Calculated properties

vdW-DF2 predicts that tetragonal Ga4AlN5 (I-4m2) has a cell volume V of 243.8 Å³ and a number of formula units Z of 2.
DFT (PBEsol) gives tetragonal BaMgBiF (P4/nmm) a volume of the conventional unit cell (Z = 2) of 208.7 Å³.
r2SCAN meta-GGA gives MgHf2Co2Ir2Al (P-4m2) a cell volume of 120.7 Å³ and a number of formula units Z of 1.
r2SCAN meta-GGA gives orthorhombic Sr3Ni4Cu2P6 (Immm) a volume of the conventional unit cell (Z = 2) of 497.4 Å³.
SOGGA11 gives monoclinic ZnIn2SnN4 (Pm) a unit cell volume (8 atoms) of 117.1 Å³.
DFT (PBE) predicts that rock-salt CaSe (Fm-3m) has a volume of the conventional unit cell (8 atoms) of 211.4 Å³ and a volume per atom of 26.43 Å³.
optPBE-vdW predicts that SrPt2ZnMg (I-4m2) has a unit-cell volume (10 atoms) of 211.7 Å³ and a volume per atom of 21.17 Å³.
r2SCAN+rVV10 gives monoclinic C12H8CuN2O4 (Cc) a cell volume V of 1310 Å³, a number of formula units Z of 4 and a volume per atom of 12.13 Å³.
r2SCAN+rVV10 gives triclinic CuWF8 (P-1) a unit cell volume (40 atoms) of 529.2 Å³.
r2SCAN meta-GGA gives hexagonal LaPdAs (P63/mmc) a unit cell volume of 134.6 Å³ and a number of formula units Z of 2.
MACE-MPA-0 (machine-learned potential) predicts that monoclinic Ca2MgTl4Al2 (C2/m) has a unit cell volume (18 atoms) of 474.3 Å³.
DFT (PBEsol) predicts that hexagonal URuGa (P-62m) has a unit cell volume of 157.2 Å³ and a number of atoms in the cell of 9.
r2SCAN+rVV10 predicts that tetragonal Rb2CaYbBi2 (P-4m2) has a unit cell volume (Z = 1) of 250.2 Å³.
r2SCAN meta-GGA predicts that Ba4Ir3O10 (Cmce) has a volume of the unit cell (68 atoms) of 1016 Å³.
r2SCAN+D3(BJ)-ATM predicts that tetragonal MgGa2SiN4 (I-42m) has a unit cell volume of 174.0 Å³, a number of formula units Z of 2 and a volume per atom of 10.87 Å³.
SevenNet-0 (machine-learned potential) gives trigonal Y3PtCd2 (P-3m1) a volume of the conventional unit cell (6 atoms) of 147.3 Å³ and a volume per atom of 24.54 Å³.
r2SCAN meta-GGA predicts that hexagonal Ta4SnC2As (P-6m2) has a unit cell volume (Z = 1) of 119.7 Å³.
r2SCAN meta-GGA predicts that LaIr3Ga2 (Cmmm) has a unit cell volume of 213.1 Å³, a number of atoms in the cell of 12 and a volume per atom of 17.76 Å³.
r2SCAN meta-GGA gives NbW3Co3NiGe4 (Pm) a volume of the unit cell of 160.9 Å³ and a number of formula units Z of 1.
r2SCAN+rVV10 gives Sr3EuO4 (Cmmm) a cell volume of 267.7 Å³ and a number of formula units Z of 2.
r2SCAN meta-GGA predicts that orthorhombic CaLaPd10 (Pmmm) has a cell volume V (Z = 1) of 218.0 Å³ and a volume per atom of 18.17 Å³.
HSE12s+SOC predicts that trigonal Ti2Zr3WC3 (P3m1) has a unit-cell volume (Z = 1) of 134.5 Å³.
WC predicts that tetragonal CsNaHgTe2 (I-4m2) has a cell volume V (Z = 2) of 347.2 Å³ and a volume per atom of 34.72 Å³.
BEEF-vdW gives orthorhombic PtAu3 (Pmm2) a cell volume (4 atoms) of 71.59 Å³.